compound, space group, system, method, remark, result
α-Li2MnSnS4, -, -, r²SCAN, -, Weiss temperature -35 K
tetragonal SrLa4ON4, I4/m, -, r²SCAN, -, modulus of rigidity 64.7 GPa; Young's modulus E 164 GPa; Poisson's coefficient ν 0.27; mass density 6.43 g/cm^3; bulk modulus (K) 117 GPa; universal anisotropy 0.03
orthorhombic Sc4SnBiO, Cmcm, -, r²SCAN, -, net magnetization 0.0 μB/atom
BiMn2O6, P-31m, -, r2SCAN+U, -, B/G ratio 1.95; longitudinal wave velocity 6.56 km/s; shear wave velocity 3.62 km/s; Debye sound velocity vD 4.03 km/s; ΘD 538 K; minimum lattice thermal conductivity 1.5 W/(m K)
Ti4Fe7Ge6, Im-3m, -, r²SCAN, -, Ti 3d orbital occupancy per atom 3.0; Ti 3d-band center vs. EF (occupied states) -1.98 eV; Fe 3d orbital occupancy per atom 6.8; Fe 3d-band center vs. EF (occupied states) -2.45 eV; Ge 4s orbital occupancy per atom 1.4; Ge 4s-band center vs. EF (occupied states) -9.40 eV
hexagonal cobalt (0001) grown on cubic gallium antimonide (110), -, -, r2SCAN+rVV10, this method failed a lab check: work of separation, work of interfacial separation 1.96 J m-2
Sr3Ga2Si4, C2/m, -, r²SCAN, -, Sr 4d PDOS at EF (states/eV/Sr atom) 0.078; Ga 4s PDOS at EF (states/eV/Ga atom) 0.017; Ga 4p PDOS at EF (states/eV/Ga atom) 0.028; Si 3p PDOS at EF (states/eV/Si atom) 0.13
orthorhombic K8Na4P2BiSb, Imm2, -, MACE-MPA-0 (machine-learned potential), -, incompressibility 14 GPa
monoclinic Rb2KInI4, P2/m, -, GGA-PBEsol, -, incompressibility 13 GPa
Si, -, complex formed by substitutional As and substitutional S (AsSi–SSi), HSE, -, magnetic moment (q = +1) 0 Bohr magnetons; magnetic moment (q = 0) 1 Bohr magnetons
Ag2CdSiSeS3, Cm, -, r²SCAN, -, "largest eigenvalue of κ_lat (r2SCAN, phonon BTE, T = 300 K) 0.58 W/(m K)"
monoclinic Ga7P2Sb5, Cm, "neutral Ga monovacancy (VGa) (site 7 of 7), 42 atoms per supercell, pure elements as reference", TM, doubtful: it includes the strain energy of another functional's geometry, formation energy 2.7 eV
C14H10ClN3Pt, C2/c, -, r2SCAN+rVV10, -, me* 4.70 m_e
Ag, -, -, r²SCAN, -, Ag 4d PDOS at EF (states/eV/Ag atom) 0.037
AlAs0.4375Sb0.5625/Zn0.625Cd0.125Mg0.25S0.3125Te0.6875 on InAs(110), -, -, HSE06 + SOC, this method failed a lab check: barrier for electrons, conduction-band edge of Zn0.625Cd0.125Mg0.25S0.3125Te0.6875 above that of AlAs0.4375Sb0.5625 -0.424 eV
orthorhombic Ta4Mn3Fe, Pmmm, -, r²SCAN, -, average QTAIM charge of Ta 0.76 e; average QTAIM charge of Mn -0.74 e; average QTAIM charge of Fe -0.85 e